Computed values

With r²SCAN, we obtain for hexagonal CaAl12O19 [P6_3mc] a cell volume of 585.6 Å³ and a number of atoms in the cell of 64.
Calculations on c-BP with PET-OMAD-S (machine-learned potential) yield a volume of the conventional unit cell of 92.28 Å³ and a number of formula units Z of 4.
With r²SCAN+rVV10, we obtain for trigonal CuCoAuSe3 [P3m1] a cell volume V of 116.3 Å³ and a number of formula units Z of 1.
Calculations on orthorhombic Cd3SeTe2 [Imm2] with PET-MAD-S 1.6+D3(BJ) (machine-learned potential) yield a volume of the unit cell (Z = 2) of 388.9 Å³.
Calculations on hexagonal SiIrGe [P6_3/mmc] with PET-MAD-S 1.6 (machine-learned potential) yield a unit cell volume (6 atoms) of 87.47 Å³.
Calculations on TaMo3 [Fm-3m] with WC yield a cell volume V of 254.2 Å³ and a number of formula units Z of 4.
With r²SCAN+rVV10, we obtain for orthorhombic RbBaGaTe3 [Cmcm] a unit cell volume (Z = 4) of 957.8 Å³.
With SevenNet-l3i5 (machine-learned potential), we obtain for tetragonal NaAuO [P4/mmm] a unit-cell volume of 48.14 Å³ and a number of formula units Z of 1.
Calculations on monoclinic HfTi2Nb3C5N [Cm] with MACE-MPA-0 (machine-learned potential) yield a cell volume (Z = 2) of 265.9 Å³.
With PBEsol, we obtain for karrooite (MgTi2O5) [Cmcm] a volume of the conventional unit cell (Z = 4) of 361.9 Å³ and a volume per atom of 11.31 Å³.
With r²SCAN+rVV10, we obtain for monoclinic ordered Ta0.5Nb2.5C2 [C2/m] a unit-cell volume of 259.4 Å³ and a number of atoms in the cell of 20.
With PET-OMAD-S (machine-learned potential), we obtain for tetragonal Ca5PdCd4 [P4/mmm] a conventional cell volume (10 atoms) of 254.2 Å³.
Calculations on orthorhombic Cs2Co2O5 [Cccm] with r²SCAN+U yield a unit-cell volume of 737.6 Å³ and a number of atoms in the cell of 36.
Calculations on Al2O3 [P61] with PET-OMAD-S+D3(BJ) (machine-learned potential) yield a cell volume V of 357.2 Å³ and a number of formula units Z of 6.
Calculations on monoclinic RbTlPt3Se4 [Cm] with r²SCAN+rVV10 yield a cell volume (18 atoms) of 461.5 Å³.
Calculations on honeycomb Li2IrO3 with PBE yield a unit cell volume (24 atoms) of 222.0 Å³.
With PBEsol, we obtain for monoclinic Pd2AlS3 [Cm] a unit cell volume (Z = 4) of 443.6 Å³.
With rev-vdW-DF2, we obtain for rhombohedral Sb2SeTe2 [R3m] a unit cell volume (hexagonal axes) of 921.5 Å³ and a number of formula units Z of 6.
Calculations on TiPdZnIn [F-43m] with HISS+SOC yield a unit cell volume of 260.3 Å³ and a number of formula units Z of 4.
Calculations on tetragonal KMgBi [P4/nmm] with PET-OMAD-S (machine-learned potential) yield a conventional cell volume of 197.4 Å³ and a number of formula units Z of 2.
With r²SCAN, we obtain for cubic K4Ta4Si3O18 [P-43m] a unit cell volume of 397.6 Å³, a number of formula units Z of 1 and a volume per atom of 13.71 Å³.
Calculations on cubic ordered ZnTe0.25Se0.75 [P-43m] with LDA yield a unit cell volume of 183.1 Å³, a number of atoms in the cell of 8 and a volume per atom of 22.89 Å³.
Calculations on cubic Sc2ZnIn [Fm-3m] with HSE06 yield a volume of the unit cell (16 atoms) of 330.8 Å³.
With r²SCAN, we obtain for Mg4IrCu2 [R-3m] a volume of the conventional unit cell (hexagonal axes, 21 atoms) of 353.2 Å³.